Computed values

crystal; symmetry; system; theory; remark; formation energy with the Fermi level at midgap [eV]
Sr4As2O; I4/mmm, tetragonal; interstitial oxygen (O(i)), at the chemical potential limit most favorable to the defect; r²SCAN+rVV10 with HSE06 band edges; further charges may be stable; 1.49
Sn2TeS3; C2/m, monoclinic; aluminum at the tin position (Al(Sn)), 4i site at (0.25, 0, 0.5), under the growth conditions most favorable for the defect; r²SCAN+rVV10 with HSE06 band edges; -; 1.00
ScNbO4; Pnc2, orthorhombic; oxygen vacancy (V(O)), growth environment most conducive to this defect, lattice site 4c (0.19, 0.21, 0.29); r²SCAN with HSE06 band edges; further charges may be stable; -0.20
HfO2; P42/nmc, tetragonal; interstitial hafnium (Hf(i)), at the chemical potential limit most favorable to the defect; r²SCAN with HSE06 band edges; further charges may be stable; -0.12
Mg3As2; Ia-3; Zn on Mg's site, in the growth that favours it most; r²SCAN with HSE06 band edges; -; 0.21
PtP2O6; Pmna, orthorhombic; carbon at the oxygen position (C(O)), Wyckoff position 4g (0.25, 0.35, 0.25), chemical potential limit giving the lowest defect formation energy; r²SCAN with HSE06 band edges; further charges may be stable; 6.12
Hg3CdS4; Pmn21; Hg on Cd's site, in the growth that favours it most; r²SCAN+rVV10 with HSE06 band edges; -; 0.07
Na14Mg2Te9; P-3, trigonal; antimony at the tellurium position (Sb(Te)), Wyckoff position 6g (0.05, 0.69, 0.66), chemical potential limit giving the lowest defect formation energy; r²SCAN+rVV10 with HSE06 band edges; -; 1.26
Mg2Si2AsP3; C2, monoclinic; oxygen at the arsenic position (O(As)), at the chemical potential limit most favorable to the defect; r²SCAN with HSE06 band edges; -; 2.41
MgS; F-43m; O on S's site, in the growth that favours it most; r²SCAN with HSE06 band edges; -; 1.21
SbPS4; P-1, triclinic; antimony-on-sulfur antisite defect (Sb(S)), 2i site at (0.2, 0.87, 0.75), under the growth conditions most favorable for the defect; r²SCAN+rVV10 with HSE06 band edges; -; 1.23
La2MgNiO6; R-3, rhombohedral; nitrogen at the oxygen position (N(O)), at the chemical potential limit most favorable to the defect; r²SCAN with HSE06 band edges; -; 4.45